Computed values

Formula & Symmetry & Method & Result \\
\hline
In2BiTe & R-3m & PBEsol & volume of the unit cell (hexagonal axes, 12 atoms) 353.3 Å³ \\
delta-AuSn & P63/mmc & r²SCAN & cell volume V (Z = 2) 92.18 Å³ \\
tetragonal thallium indium diselenide & I4/mcm & PET-OMAD-S (machine-learned potential) & cell volume 434.1 Å³; number of formula units Z 4 \\
Cu2FeHfS4 & Pc & r²SCAN & cell volume V (Z = 2) 302.1 Å³ \\
ZrTiPdIn & P4mm & PET-MAD-S 1.6 (machine-learned potential) & unit cell volume 74.31 Å³; number of formula units Z 1 \\
RbAs4O6Br & F-43m & r²SCAN+rVV10 & unit cell volume 967.7 Å³; number of formula units Z 4 \\
Fr8HfZrTe8 & Amm2 & PBEsol & volume of the conventional unit cell 1843 Å³; number of formula units Z 2 \\
NbMo2Pt2Ga6 & Cm & r²SCAN & volume of the unit cell (Z = 2) 340.3 Å³ \\
WCo2Al3 & P4/mmm & MS-PBEl & unit cell volume 76.07 Å³; number of atoms in the cell 6; volume per atom 12.68 Å³ \\
SiSeS & P2_1/c & HSE06+D3 & conventional cell volume (Z = 4) 279.4 Å³; volume per atom 23.28 Å³ \\
MgSc2In & C2/m & HSE06 & cell volume (8 atoms) 180.1 Å³; volume per atom 22.51 Å³ \\
Ag2InGaSe2Te2 & C2 & PBEsol & conventional cell volume 455.9 Å³; number of atoms in the cell 16; volume per atom 28.49 Å³ \\
InGaO3 & R32 & PBEsol & unit cell volume (hexagonal axes) 336.4 Å³; number of atoms in the cell 30 \\
NaGaS2 & I-42d & r²SCANh & volume of the unit cell (Z = 4) 363.7 Å³; volume per atom 22.73 Å³ \\
Na3Ni7Al6O24 & Amm2 & r²SCAN & volume of the conventional unit cell (Z = 2) 874.4 Å³ \\
BaAg2SiTe3Se & Cmm2 & HSE06 & unit cell volume 994.2 Å³; number of atoms in the cell 32; volume per atom 31.07 Å³ \\